Simulation summary

According to r²SCAN, orthorhombic Fe2Se3 [Pmmn, No. 59] has a total magnetic moment of 0.00 μB/formula unit.
At the r²SCAN+rVV10 level, trigonal Ni2ZrS4 [P3m1, No. 156] shows a total magnetic moment of 0.01 μB/formula unit.
According to r²SCAN, orthorhombic Nb5InC2 [Immm, No. 71] has a total magnetic moment of 0.00 μB/formula unit.
At the r²SCAN level, Cu3Au-type Ag3Au shows a total magnetic moment of 0.00 μB/formula unit.
At the GGA-PBEsol level, L12 Fe3Ge shows a total magnetic moment of 6.24 μB/formula unit.
According to HSE06, orthorhombic CoGa2O4 [Imma, No. 74] has a total magnetic moment of 0.00 μB/formula unit.
According to r²SCAN, BaAg4Ge2 [R-3m] has a total magnetic moment of 0.00 μB/formula unit.
According to r²SCAN+U, NiO2 [Fd-3m] has a total magnetic moment of 0.00 μB/formula unit.